sodium protactinium tin selenide Na3PaSn2Se6 (C2/m)
functional: r2SCAN+rVV10
valence-band separation E_v1 − E_v2: 0.44 eV

C20H16F8I4O4 (P-1)
functional: r2SCAN+rVV10
valence-band separation E_v1 − E_v2: 0.01 eV

thallium mercury fluoride Tl4HgF4 (I4/m)
functional: r2SCAN+rVV10
valence-band separation E_v1 − E_v2: 0.91 eV

RhTaO4 (P2/c)
functional: DFT-r2SCAN
valence-band separation E_v1 − E_v2: 0.36 eV

C12H12Cl3NO2 (P-1)
functional: r2SCAN+rVV10
valence-band separation E_v1 − E_v2: 0.01 eV

C12H12IN3O (P-1)
functional: r2SCAN+rVV10
valence-band separation E_v1 − E_v2: 0.11 eV

zinc oxide ZnO (P3m1)
functional: DFT-r2SCAN
valence-band separation E_v1 − E_v2: 0.00 eV